First-principles data

Within PBEsol+DMFT, FeGa4Al (space group I4/mcm) is found to have an electronic specific heat coefficient Cel/T of 14.892 mJ/(mol K²).
Within PBEsol+DMFT, As₃Mn₄P (space group Pm) (+3.6% strain along the [001] axis, no transverse cell relaxation) is found to have an electronic specific heat coefficient Cel/T of 81.92 mJ/(mol K²).
Within r²SCAN, Ir₂RhSn₂Y₃Zn (space group Amm2) is found to have a formation energy relative to the convex hull of 34 meV/atom, a cohesive energy of 5.29 eV/atom, an electronic density of states at the Fermi level N(EF) of 0.57 per eV per atom, a Sommerfeld constant without mass enhancement of 12.15 mJ/(mol K²), a volumetric mass density of 9.57 g/cc and a heat of formation with spin-orbit effects included of -0.830 eV/atom.
The (11-20) facet of AgCo₃Ir₂ (space group P3m1) (4.0 Å thick film) was studied in PBEsol+DMFT, where its electronic specific heat coefficient Cel/T equals 147.18 mJ/(mol K²).
Within r²SCAN, Ca₂IrNiZn (space group Imm2) is found to have a formation energy relative to the convex hull of 1 meV/atom, a cohesive energy of 3.86 eV/atom, an electronic density of states at the Fermi level N(EF) of 0.39 per eV per atom, a Sommerfeld constant without mass enhancement of 4.55 mJ/(mol K²), a volumetric mass density of 6.76 g/cc and a heat of formation with spin-orbit effects included of -0.362 eV/atom.
Within r²SCAN+U, NiO₆RhSr₂ (space group I4/m) is found to have a constant-volume heat capacity at 50 K of 38 J/(mol K), a constant-volume heat capacity at 100 K of 96 J/(mol K), a constant-volume heat capacity at 200 K of 168 J/(mol K), a constant-volume heat capacity at 298 K of 203 J/(mol K), a constant-volume heat capacity at 600 K of 235 J/(mol K) and a constant-volume heat capacity at 1000 K of 244 J/(mol K).
CoNiSi₂ (space group P2₁/m) (periodic 2/2 multilayer) was studied in PBEsol+DMFT, where its electronic specific heat coefficient Cel/T equals 7.916 mJ/(mol K²).
Within r²SCAN, Hf₆RhSb₂ (space group P-62m) is found to have a formation energy relative to the convex hull of 0.0 meV/atom, a cohesive energy of 6.03 eV/atom, an electronic density of states at the Fermi level N(EF) of 0.51 per eV per atom, a Sommerfeld constant without mass enhancement of 10.71 mJ/(mol K²), a volumetric mass density of 12.47 g/cc and a heat of formation with spin-orbit effects included of -0.626 eV/atom.
Within PBEsol+DMFT, delta1-MoN (+1.2% shear deformation between [11-20] and [0001]) is found to have an electronic specific heat coefficient Cel/T of 3.010 mJ/(mol K²).
Au₄Si₄Y₃ (space group Immm) was studied in r²SCAN, where its formation energy relative to the convex hull equals 41 meV/atom, its cohesive energy equals 4.82 eV/atom, its electronic density of states at the Fermi level N(EF) equals 0.19 per eV per atom, its Sommerfeld constant without mass enhancement equals 5.0 mJ/(mol K²), its volumetric mass density equals 9.26 g/cc and its heat of formation with spin-orbit effects included equals -0.773 eV/atom.
Within r²SCAN, Ga₅In (space group Immm) is found to have a formation energy relative to the convex hull of 95 meV/atom, a cohesive energy of 2.67 eV/atom, an electronic density of states at the Fermi level N(EF) of 0.31 per eV per atom, a Sommerfeld constant without mass enhancement of 4.38 mJ/(mol K²) and a volumetric mass density of 6.34 g/cc.
Within r²SCAN, Ca₂InN (space group Cmcm) is found to have a constant-volume heat capacity at 50 K of 26.0 J/(mol K), a constant-volume heat capacity at 100 K of 53.6 J/(mol K), a constant-volume heat capacity at 200 K of 80.4 J/(mol K), a constant-volume heat capacity at 298 K of 89.6 J/(mol K), a constant-volume heat capacity at 600 K of 97.2 J/(mol K) and a constant-volume heat capacity at 1000 K of 98.8 J/(mol K).
CuLuS₂ (space group Pnma) was studied in r²SCAN, where its vibrational entropy at 50 K equals 18.4 J/(mol K), its vibrational entropy at 100 K equals 50.0 J/(mol K), its vibrational entropy at 200 K equals 101.2 J/(mol K), its vibrational entropy at 298 K equals 136.8 J/(mol K), its vibrational entropy at 600 K equals 203.6 J/(mol K) and its vibrational entropy at 1000 K equals 254.0 J/(mol K).
PdAuZn4 (space group C2/m) was studied in r²SCAN, where its formation energy relative to the convex hull equals 31 meV/atom, its cohesive energy equals 2.53 eV/atom, its electronic density of states at the Fermi level N(EF) equals 0.25 per eV per atom, its Sommerfeld constant without mass enhancement equals 3.60 mJ/(mol K²), its volumetric mass density equals 10.77 g/cc and its heat of formation with spin-orbit effects included equals -0.301 eV/atom.
Nb₅RhTa₄ (space group P4/mmm) was studied in r²SCAN, where its formation energy relative to the convex hull equals 68 meV/atom, its cohesive energy equals 7.04 eV/atom, its electronic density of states at the Fermi level N(EF) equals 1.09 per eV per atom, its Sommerfeld constant without mass enhancement equals 25.6 mJ/(mol K²), its volumetric mass density equals 12.2 g/cc and its heat of formation with spin-orbit effects included equals -0.101 eV/atom.
Ba₂S₂Se₂V (space group I4/mmm) was studied in PBEsol+DMFT, where its electronic specific heat coefficient Cel/T equals 25.550 mJ/(mol K²).